C16 Zr2Ni [I4/mcm, #140] was studied in HSE06, where its cell volume equals 219.3 Å³ and its number of formula units Z equals 4.
monoclinic Co-Pd compound Co6Pd [C2/m, #12] was studied in PBE, where its cell volume equals 163.2 Å³ and its number of formula units Z equals 2.
orthorhombic BaYAgSeS2 [Cmcm, #63] was studied in r²SCAN+rVV10, where its cell volume equals 605.3 Å³ and its number of atoms in the cell equals 24.
Within r²SCAN+rVV10, CuSn2 [Fm-3m] is found to have a cell volume (Z = 4) of 261.3 Å³ and a volume per atom of 21.78 Å³.